Computed values

Q: What does r2SCAN give for hexagonal YAgGe (space group P6_3mc)?
A: The net spin moment is 0.0 Bohr magnetons per atom.

Task: estimate the r2SCAN result for triclinic Ca2NbN3 (space group P-1).
Answer: net spin moment 0.0 Bohr magnetons per atom